First-principles data

Crystal; Space group; Theory; Result
LuMn4Si2; Cmmm; DFT (r2SCAN); "unit cell volume 210.7 Å³; number of formula units Z 2; volume per atom 15.05 Å³"
AuSn2; I4/mmm; MACE-MPA-0 (machine-learned potential); unit-cell volume (6 atoms) 146.7 Å³
Hf-Zr-Cu-Sn compound HfZrCu₂Sn₄; P4mm; DFT (r2SCAN); "volume of the unit cell 159.1 Å³; number of formula units Z 1; volume per atom 19.89 Å³"
Ce₆Si₄S₁₇; P1̄; BLYP; volume of the conventional unit cell (54 atoms) 1390 Å³
bismuth iridium oxide Bi₂IrO₅; Pc; r2SCAN+rVV10; "cell volume V 441.3 Å³; number of formula units Z 4"
KCd4P3; R-3m; r2SCAN+rVV10; unit cell volume (hexagonal axes, Z = 3) 577.2 Å³
copper nickel tin antimonide Cu₂Ni₄Sn₃Sb₃; R32; DFT-PBEsol; "unit cell volume (hexagonal axes) 620.2 Å³; number of atoms in the cell 36; volume per atom 17.23 Å³"
LiBaScTeO₆; F4̄3m; SevenNet-l3i5 (machine-learned potential); "cell volume V 503.9 Å³; number of formula units Z 4"
osmium tetroxide; I4̄2m; rVV10; "unit-cell volume 156.2 Å³; number of atoms in the cell 10"
Na2In2B2P4O16(OH)2; P21/c; DFT (r2SCAN); unit cell volume (Z = 2) 669.0 Å³
Hf5Zr2C7; C2/m; PET-OMAD-S (machine-learned potential); unit cell volume (Z = 2) 346.7 Å³
BaCaTi2O6; Fm-3m; DFT (r2SCAN); volume of the conventional unit cell (40 atoms) 484.9 Å³
T2-phase sodium niobate; -; DFT-PBEsol; "cell volume V 118.6 Å³; number of atoms in the cell 10"
CdZnSiTe₄; I4̄; r2SCAN+rVV10; "unit cell volume (14 atoms) 445.8 Å³; volume per atom 31.84 Å³"
Na₂LiSb₃S₆; P2/m; PET-MAD-S 1.6 (machine-learned potential); "cell volume V 250.2 Å³; number of formula units Z 1; volume per atom 20.85 Å³"
Dy-Ni-Cu compound DyNi₄₇Cu₁₆; I4/mmm; DFT (r2SCAN); "unit cell volume 1395 Å³; number of atoms in the cell 128"
Tm-Rh-Sn compound TmRhSn; P6̄2m; DFT-PBE; "unit cell volume 186.0 Å³; number of formula units Z 3; volume per atom 20.67 Å³"
sodium niobium oxide NaNb₂O₄; Pmm2; DFT (r2SCAN); "volume of the unit cell (Z = 1) 89.18 Å³; volume per atom 12.74 Å³"
Ca4AsP11; P1; PET-OMat-S (machine-learned potential); "unit cell volume 362.4 Å³; number of formula units Z 1"
Hf-Nb-W-Mo compound HfNbW₂Mo₂; Imm2; DFT-PBEsol; cell volume V (Z = 2) 208.0 Å³
SbIO₆; R3̄; r2SCAN+rVV10; "unit cell volume (hexagonal axes) 274.3 Å³; number of formula units Z 3"
Cu2SbBr; R-3m; DFT (r2SCAN); "unit-cell volume (hexagonal axes) 233.7 Å³; number of formula units Z 3"
RuIrNi2Si8; P4/mmm; DFT (LDA); "unit cell volume 165.4 Å³; number of formula units Z 1"
InAl3N2P2; Cm; HSEsol; "conventional cell volume 248.5 Å³; number of formula units Z 2; volume per atom 15.53 Å³"